{"compound": "La3Rh2Ir7", "space_group": "No. 166", "method": "DFT (r2SCAN)", "DOS at the Fermi level (SOC included) [per eV per atom]": 0.77, "atomization energy per atom with SOC [eV per atom]": 6.18}
{"compound": "Mg3Ir2In3", "space_group": "No. 189", "method": "DFT (r2SCAN)", "width of the hyperbolic frequency range [eV]": 0.00, "average interband ε₂ between 800 and 2500 nm": 51}
{"compound": "Ta3NbC", "space_group": "No. 12", "system": "(110) facet, slab thickness = 6.3 Å", "method": "DFT (r2SCAN)", "avg. NN distance r_NN [angstrom]": 2.304, "z_max − z_min of the slab's atomic positions [angstrom]": 5.255, "shortest nearest-neighbor distance [angstrom]": 2.022}
{"compound": "BaAlNbO5", "space_group": "No. 15", "system": "oxygen vacancy defect, Wyckoff position 8f (0.2, 0.43, 0.9)", "method": "r2SCAN with HSE06 band edges", "remark": "further charges may be stable", "number of unpaired electrons in the +2 charge state": 0.00, "number of unpaired electrons in the +1 charge state": 1}
{"compound": "K2MgHfSe4", "space_group": "No. 10", "method": "r2SCAN+rVV10 shifted to the HSE06 gap", "theoretical E_onset − E_g [eV]": 0.05, "photon energy at which the direct absorption coefficient reaches 10 μm⁻¹ [eV]": 3.12, "absorption coefficient at 589 nm from direct transitions [per μm]": 5.5, "theoretical maximum power conversion efficiency of a 0.5 μm thick solar cell from direct absorption [%]": 22.1}
{"compound": "orthorhombic Sr2SnS4(010) on top of spinel ZnAl2S4(110)", "method": "r2SCAN+rVV10", "separation work [J/m²]": 0.766, "closest atomic contact across the interface [angstrom]": 2.35, "interface dipole potential step ΔV [eV]": -1.52}
{"compound": "Pr6N3S4Br", "space_group": "No. 62", "system": "(103) facet, terminated by Br (out of SBr) over PrS, PrBr, S, S (out of SBr) and S, from the bulk band edges", "method": "DFT (r2SCAN)", "remark": "4f levels left out", "conduction band minimum below the vacuum level [eV]": 3.6}
{"compound": "Cu3CoF8", "space_group": "No. 1", "method": "r2SCAN+U", "formation energy per atom [eV per atom]": -1.9}